Li4CaN3H3 (Imm2, orthorhombic) | r²SCAN | cell volume: 209.9 Å³ | number of formula units Z: 2
CdZn2S3 (Cc, monoclinic) | r²SCAN | cell volume: 511.9 Å³ | number of atoms in the cell: 24 | volume per atom: 21.33 Å³
LiAcTeF2 (P-3m1, trigonal) | HSE06 | cell volume (Z = 2): 205.3 Å³
CdSnSeO6 (P312, trigonal) | LDA+U | cell volume (Z = 1): 105.2 Å³
Al5N2AsSb2 (R3m) | r²SCAN | cell volume (hexagonal axes): 559.3 Å³ | number of formula units Z: 3 | volume per atom: 18.64 Å³
Ta2NbC3 (Immm, orthorhombic) | PET-MAD-S 1.6 (machine-learned potential) | cell volume: 134.0 Å³ | number of formula units Z: 2
Ru2NiPdP2 (P-4m2, tetragonal) | BEEF-vdW | cell volume: 83.77 Å³ | number of atoms in the cell: 6
Ca2Cu6P5 (I4/mmm, tetragonal) | r²SCAN | cell volume (26 atoms): 389.0 Å³
C15 ScNi2 | PBE | cell volume: 330.7 Å³ | number of formula units Z: 8 | volume per atom: 13.78 Å³
MgAu2Al (Fm-3m) | r2SCAN+rVV10 | cell volume: 263.3 Å³ | number of formula units Z: 4 | volume per atom: 16.46 Å³
CaIrSi (P4/nmm, tetragonal) | r²SCAN | cell volume (Z = 2): 118.0 Å³
Y3Au4Zn2 (Amm2, orthorhombic) | r²SCAN | cell volume: 374.6 Å³ | number of formula units Z: 2
Cd11Zn4NbTe16 (Fmm2, orthorhombic) | r2SCAN+rVV10 | cell volume (128 atoms): 4198 Å³ | volume per atom: 32.80 Å³
LiCdInTe2Se (P1) | LDA | cell volume: 177.5 Å³ | number of atoms in the cell: 6
NiNb3F18 (P321, trigonal) | r2SCAN+rVV10 | cell volume: 278.7 Å³ | number of atoms in the cell: 22
ScZrP2 (P4/mmm, tetragonal) | MACE-MPA-0 (machine-learned potential) | cell volume (Z = 1): 73.45 Å³
IrSi2 (I4/mcm, tetragonal) | PBEsol | cell volume (Z = 4): 170.0 Å³ | volume per atom: 14.17 Å³
TaV2 Laves phase (Fd-3m, cubic) | LDA | cell volume: 341.0 Å³ | number of formula units Z: 8
FePtPdNi5 (P4/mmm, tetragonal) | PET-OMat-S (machine-learned potential) | cell volume (8 atoms): 97.34 Å³ | volume per atom: 12.17 Å³
ZnMoO4 (zinc molybdenum oxide) (P-1, triclinic) | PBE0 | cell volume: 526.0 Å³ | number of formula units Z: 6 | volume per atom: 14.61 Å³
PrNiGe2 (Cmcm, orthorhombic) | r²SCAN | cell volume: 301.1 Å³ | number of atoms in the cell: 16 | volume per atom: 18.82 Å³
ZrTiNi2Ge4 (P4mm, tetragonal) | HSE06 | cell volume: 121.7 Å³ | number of formula units Z: 1 | volume per atom: 15.21 Å³
Bi2Sb2Se3Te3 (Cm) | PBE+D3(BJ) | cell volume: 596.2 Å³ | number of atoms in the cell: 20
RbBrCl2 (P63/mmc, hexagonal) | r²SCAN | cell volume (8 atoms): 362.0 Å³ | volume per atom: 45.24 Å³
Zr3TiSe (Pm-3m, cubic) | PBEsol | cell volume: 118.5 Å³ | number of formula units Z: 1
V2Mn3CoGa2 (R3m, rhombohedral) | PBEsol | cell volume (hexagonal axes): 278.0 Å³ | number of atoms in the cell: 24
B2 ruthenium monoaluminide (Pm-3m, cubic) | LAK | cell volume: 27.28 Å³ | number of formula units Z: 1
HfZr2Ge2 (P3m1, trigonal) | PBEsol | cell volume (10 atoms): 217.4 Å³
TiMoS3Se (P3m1, trigonal) | HSE06+D3(BJ) | cell volume: 107.0 Å³ | number of formula units Z: 1 | volume per atom: 17.84 Å³
ZrSi2 (P21/m) | mBEEF | cell volume (Z = 2): 98.96 Å³
V2FeSi (Fm-3m, cubic) | PET-OMat-S (machine-learned potential) (remark: not the ground state) | cell volume: 199.5 Å³ | number of atoms in the cell: 16
Sr2VO(PO4)2 (Cc, monoclinic) | r2SCAN+U | cell volume: 674.8 Å³ | number of atoms in the cell: 56